First-principles data

When KO3Ta (cubic, Pm-3m) at ambient pressure is measured, the refractive index is 2.24 (single crystal, at 623 nm). At the HSE06+BSE level, orthorhombic KO$_3$Ta (Pnma, orthorhombic) (at 3 GPa) shows a binding energy of the lowest direct exciton of 0.802 eV and a refractive index at 589 nm with excitons of 2.071.
According to r2SCAN, NbCoGe (F-43m) has a lattice constant a of 5.670 Å, a density of 8.178 g/cm³, a mean distance to the nearest neighbour of 2.455 Å and a mean distance from Nb to its 4 nearest neighbours of 2.455 Å.
At the r2SCAN+rVV10 level, monoclinic C$_4$H$_5$N$_2$O$_3$P (P2$_1$/c, monoclinic) shows an energy above hull of 256 meV/atom, a cohesive energy of 4.87 eV/atom and a density of 1.73 g/cm³.
According to r2SCAN, a trigonal CLa$_2$N$_2$O$_2$(01-11) slab (P-3m1, trigonal) (O termination above N, from the bulk band edges) has a surface ionization energy of 5.38 eV.
At the TPSS level, orthorhombic B$_3$InN$_4$ (Amm2, orthorhombic) (+1.5% biaxial strain in the (010) plane) shows a hole mass (harmonic mean over directions) of 0.484 m_e, an energy relative to the unstrained cell of 6.323 meV/atom and a mean in-plane stress, positive in tension of 6.996 GPa.
At the r2SCAN level, rhombohedral Al$_2$Mg$_{15}$Sr$_2$ (R-3m, rhombohedral) shows an elastic constant (C11) of 74.0 GPa, an elastic constant (C12) of 20.1 GPa, an elastic constant (C13) of 13.1 GPa, an elastic constant (C33) of 87.0 GPa, an elastic constant (C44) of 29.4 GPa and an elastic constant (C14) of 0.1 GPa.
At the SevenNet-0 (machine-learned potential) level, Gd3ScO (Pm-3m) (at 1.5 GPa) (remark: not the ground state) shows a lowest optical phonon at the zone centre (negative if imaginary) of -150.0 cm⁻¹.
At the HSEsol+SOC level, tetragonal BaNi$_4$Si$_4$Sr$_3$ (I4mm, tetragonal) (at 4 GPa) shows a density of states within about 0.4 eV of the Fermi level of 0.491 states/eV per atom.
At the RPA+ on HSE06's orbitals level, migration of the Cl interstitial in bixbyite In$_2$O$_3$ (q=-1) (remark: this method missed its lab check) shows a migration barrier (in all three dimensions) of 2.00 eV.
At the r2SCAN level, an orthorhombic GaS$_6$Y$_3$(010) slab (Cmc2$_1$, orthorhombic) (2 S termination above S) shows a surface energy of 0.93 J/m2.
According to PBEsol, monoclinic Hg$_2$MgTe$_3$ (Cm, monoclinic) has a volume of 34.1 Å³/atom.
According to r2SCAN, Sc5Rh2Al4 (Pbam) has a field gradient Vzz (Rh) of 11.0 ×10²¹ V/m² and a field gradient's asymmetry (Rh) of 0.92.
At the r2SCAN level, cubic Al$_3$RuZr (Pm-3m, cubic) shows a unscreened plasma energy of free electrons of 2.45 eV, a lowest plasmon of 17.81 eV, a sunlight absorbed by an opaque piece of 46 %, a daylight through a 10 nm film of 26 % and a mean interband ε2 from 800 to 2500 nm of 34.
At the r2SCAN+U level, monoclinic CuNiO$_{12}$V$_4$ (C2, monoclinic) (at 300 K) shows a lattice thermal conductivity within one 100 nm grain (a) of 1.9 W/(m K), a lattice thermal conductivity within one 100 nm grain (b) of 1.8 W/(m K) and a lattice thermal conductivity within one 100 nm grain (c) of 2.5 W/(m K).
According to r2SCAN, 3R-CS$_2$Ta$_2$ has a calculated band gap of 0.00 eV.
According to HSE06 + spin-orbit coupling, mobile electrons in monoclinic O$_6$Si$_2$Zr (C2/c, monoclinic) (remark: The electrons are so heavy that they may hop rather than move in bands, which the calculation assumes) has a highest power factor over relaxation time (300 K) of 12 ×10¹⁰ W/(m K² s), a highest power factor over relaxation time (600 K) of 12 ×10¹⁰ W/(m K² s) and a highest power factor over relaxation time (900 K) of 12 ×10¹⁰ W/(m K² s).